Mg2Cu3 intermetallic (Cmce)
functional: r²SCAN
hull distance: 80 meV/atom
cohesive energy per atom: 3.06 eV per atom
density of states at the Fermi level: 0.36 per eV per atom
Sommerfeld parameter γ from the bare DOS at EF: 4.20 mJ/(mol K²)
ρ: 5.12 g/cm³